Calculated properties

Crystal, Space group, Method, Remark, Result
hcp Sc, P63/mmc, PBEsol, -, unit cell volume 47.27 Å³; number of atoms in the cell 2; volume per atom 23.63 Å³
Ga2AgCuSe4, Fmm2, PBEsol, -, volume of the unit cell 733.2 Å³; number of atoms in the cell 32
SnNi2, Pmmn, PET-OMat-S (machine-learned potential), -, unit cell volume 86.65 Å³; number of atoms in the cell 6
CuNi2La2, P4/mbm, r2SCAN, -, cell volume V 205.5 Å³; number of formula units Z 2
KAuSe2, P4/mbm, PBEsol, -, cell volume V (Z = 2) 216.8 Å³; volume per atom 27.10 Å³
Ca3Mg3Ni4O12, Cmmm, SevenNet-l3i5 (machine-learned potential), -, conventional cell volume (44 atoms) 507.6 Å³
cubic double perovskite TaYBa2O6, -, r2SCAN, -, unit cell volume (Z = 4) 605.2 Å³
PtMnTe, R3m, SevenNet-0 (machine-learned potential), -, unit cell volume (hexagonal axes) 188.0 Å³; number of formula units Z 3
Sc2RuCu2, I4/mmm, r2SCAN, -, cell volume (10 atoms) 155.1 Å³
Cd5SSe2Te2, R3m, PBEsol, -, cell volume (hexagonal axes) 706.5 Å³; number of atoms in the cell 30
Sc4InN5, R-3m, PET-MAD-S 1.6 (machine-learned potential), -, unit cell volume (hexagonal axes) 345.3 Å³; number of atoms in the cell 30
Fe2In2Cr7S16, R3m, r2SCAN, -, "unit-cell volume (hexagonal axes, Z = 3) 1558 Å³"
Ga4P2AsSb, I-42m, PET-OMAD-S (machine-learned potential), -, conventional cell volume 362.0 Å³; number of formula units Z 2; volume per atom 22.63 Å³
Mn3HfSr4O12, Cmmm, PBE+U, -, volume of the unit cell 492.4 Å³; number of atoms in the cell 40
Pt2IrMg, P4/mmm, r2SCAN, -, unit cell volume (4 atoms) 59.64 Å³; volume per atom 14.91 Å³
2H-GaS, -, PBE+D3(BJ), -, cell volume V (Z = 4) 174.0 Å³
RuIr3Sc2As4, C222, PBEsol, -, unit-cell volume (20 atoms) 333.1 Å³
CdO, I4/m, PET-OMat-S (machine-learned potential), -, volume of the unit cell 323.5 Å³; number of formula units Z 8
Au3AsTe4, I-42m, PBEsol, -, cell volume V (Z = 2) 480.0 Å³
Ni3Ge2, Pmma, r2SCAN, -, cell volume 125.1 Å³; number of formula units Z 2
ZnCdTe2, R3m, HSE06, -, volume of the conventional unit cell (hexagonal axes) 771.0 Å³; number of formula units Z 6
Fe4Ba2S3Se3, Amm2, PBEsol, doubtful, unit cell volume 487.6 Å³; number of atoms in the cell 24
TaGaO4, I41md, r²SCANh, -, unit cell volume (24 atoms) 258.2 Å³
chalcopyrite MgSiAs2, I-42d, HSE06, -, volume of the conventional unit cell 374.4 Å³; number of atoms in the cell 16